Simulation summary

Calculations on Ag3Pd3GaO8 in C2/m with r2SCAN yield a ⟨q_Bader⟩(Ag) of 0.58 e, a ⟨q_Bader⟩(Pd) of 1.34 e, a ⟨q_Bader⟩(Ga) of 1.96 e and a ⟨q_Bader⟩(O) of -0.97 e. With r2SCAN, we obtain for CaWO4 in P21/c a principal EFG component Vzz at the Ca site of 5.78 ×10²¹ V/m², an EFG asymmetry parameter η at the Ca site of 0.59, a magnitude of CQ(Ca) of 5.70 MHz, a maximum calcium nuclear quadrupole resonance (NQR) frequency of 1.18 MHz, a principal EFG component Vzz at the W site of -56.8 ×10²¹ V/m² and an EFG asymmetry parameter η at the W site of 0.28. With r2SCAN, we obtain for KCdAu3(CN)6 in P312 a hydrostatic pressure coefficient of the energy gap of -424 meV/GPa, a calculated bandgap volume deformation potential αV of 6.17 eV, a calculated volume deformation potential of the minimum direct band gap of 6.17 eV and a bulk modulus under hydrostatic loading of 14.6 GPa. With WC, we obtain for HfTaWN3 in P3m1 an average DOS within approximately ±0.2 eV of the Fermi level of 0.392 states/eV per atom. With r²SCAN+U, we obtain for MnVO4 in Pc a hole eff. mass (16° from ab-plane normal) of 3.8 m₀, a b-axis hole mass mh,b of 4.8 m₀ and a m* of holes at 16° from the a-axis of 5.8 m₀. With r²SCAN+U, we obtain for LiAc2CoO6 in I4/mmm an effective mass of electrons in the (001) plane of 3.0 m₀ and an electron effective mass along the c axis of 5.4 m₀. Calculations on C20H30N2O6P2 in P-1 with r²SCAN+rVV10 yield a formation energy of -0.4 eV atom⁻¹. Calculations on Sc2ZnB6 in Pbam with PBEsol yield a bulk resistivity at room temperature of 17 μΩ-cm. With r²SCAN+U, we obtain for Y2NiSiO6 in Cmc21 a calculated density of 4.42 g/cm^3 and an energy relative to the most stable decomposition products of 149 meV atom⁻¹. With r2SCAN, we obtain for NaNpTaO6 in P-31c an electron effective mass of 18.00 m₀. With r²SCAN+rVV10, we obtain for C16H12Cl2O4 in P-1 an E_above_hull of 244 meV atom⁻¹, an energy of cohesion of 5.12 eV atom⁻¹ and a calculated density of 1.57 g/cm^3. Calculations on Na3PaSn2Te6 in C2/m with r²SCAN+rVV10 shifted to the HSE06 gap yield a calculated onset energy in excess of the band gap Eg of 0.34 eV, a direct absorption onset at α = 10 μm⁻¹ of 1.97 eV, an α_direct at λ = 589 nm of 17 per μm and a theoretical maximum power conversion efficiency of a 0.5 μm thick solar cell from direct absorption of 22.7 %. Calculations on ZnIn2SnAs4 in I-42m with r²SCAN+rVV10 yield an E_above_hull of 6 meV atom⁻¹, an energy of cohesion of 3.13 eV atom⁻¹, a calculated density of 5.58 g/cm^3 and a SOC-corrected formation energy of -0.298 eV atom⁻¹. Calculations on CaPb5Br12 in C2/m with r²SCAN+rVV10 yield an E_above_hull of 33 meV atom⁻¹, an energy of cohesion of 3.20 eV atom⁻¹, a calculated density of 5.42 g/cm^3 and a SOC-corrected formation energy of -1.150 eV atom⁻¹. With r2SCAN, we obtain for NbV2W3Mo6 in Cmmm a bandwidth of hyperbolic dispersion of 0.00 eV and a ⟨ε2^inter⟩ (800–2500 nm) of 41. Calculations on ordered Hf0.75Zr0.25S2 in R-3m with HSE06+D3(BJ) yield a calculated E_gap of 1.6 eV. With HSE06, we obtain for SrGa3Al9O19 in P63/mmc an optical permittivity ε_opt of 3.21, a refractive index n of 1.79, a birefringence Δn of 0.012, a below-gap reflectance of 0.081 and an electronic polarizability of 30.7 Å³ per formula unit. Calculations on Ta2Nb2Co4SiGe3 in I-42m with WC (remark: doubtful) yield a directionally averaged hole effective mass (harmonic mean) of 1.164 m₀. Calculations on BaAu2 in P6/mmm with r2SCAN yield a DOS(EF) (with SOC) of 0.33 per eV per atom. With r2SCAN, we obtain for LiCa2C3H in P4/mbm an effective mass of holes in the a–b plane of 0.28 m₀ and a hole effective mass along the c axis of 1.5 m₀. Calculations on In3Sn2GeTe6 in C2/m with r²SCAN+rVV10 yield an average volume per atom of 30 Å^3/atom. With r2SCAN, we obtain for BeMg3S4 in I-42m (in the BeCd3S4 lattice) a directionally averaged hole effective mass (harmonic mean) of 0.684 m₀, a Voigt–Reuss–Hill shear modulus of 28.18 GPa, a Young's modulus E in the Hill approximation of 70.73 GPa, a stiffness matrix element C11 of 74.20 GPa and a stiffness matrix element C12 of 34.73 GPa. Calculations on Cd5ZnSe3Te3 in P3m1 with PET-MAD-S 1.6+D3(BJ) (machine-learned potential) yield a Voigt–Reuss–Hill shear modulus of 14.69 GPa, a Young's modulus E in the Hill approximation of 39.78 GPa, a stiffness matrix element C11 of 66.11 GPa, a stiffness matrix element C12 of 35.40 GPa, a stiffness matrix element C13 of 31.38 GPa and a stiffness matrix element C33 of 80.34 GPa. Calculations on ZnAu2Sn in Fm-3m with mBEEF yield a formation energy of 0.0 eV atom⁻¹. Calculations on Ca3MoO6 in R-3 with r2SCAN yield an average volume per atom of 14 Å^3/atom. Calculations on CaAgVO4 in Pnma with HSE06 yield a calculated direct band gap of 3.94 eV and a calculated energy gap including spin-orbit interaction of 3.72 eV. With r²SCAN+rVV10, we obtain for Na3AgPu2Se6 in C2/m an E_above_hull of 23 meV atom⁻¹, an energy of cohesion of 3.87 eV atom⁻¹, a calculated density of 6.33 g/cm^3 and a SOC-corrected formation energy of -1.363 eV atom⁻¹. Calculations on MgHg2CdTe4 in I-42m with r²SCAN+rVV10 yield a calculated direct band gap of 0.72 eV. Calculations on Ta2NiAl3 in R-3m with r2SCAN yield a magnetic moment per atom of 0.0 μB/atom. With r²SCAN + SOC, we obtain for negative charge carriers (e⁻) in elpasolite Cs2NaScF6 in Fm-3m (remark: The electrons are so heavy that they may hop rather than move in bands, which the calculation assumes) a max. power factor/τ (T = 300 K) of 8.3 ×10¹⁰ W/(m K² s), a max. power factor/τ (T = 600 K) of 5.5 ×10¹⁰ W/(m K² s) and a max. power factor/τ (T = 900 K) of 3.9 ×10¹⁰ W/(m K² s). Calculations on Sn(SeO3)2 in R3 with r²SCAN+rVV10 yield a principal EFG component Vzz at the Sn site of -3.81 ×10²¹ V/m² and an EFG asymmetry parameter η at the Sn site of 0.00. With r2SCAN, we obtain for Nb4InAlC2 in P-6m2 a G-modulus of 112 GPa, a Young's modulus (Y) of 276 GPa, a ν of 0.24, a calculated density of 7.34 g/cm^3, a bulk modulus under hydrostatic loading of 176 GPa and a universal elastic anisotropy index of 0.11.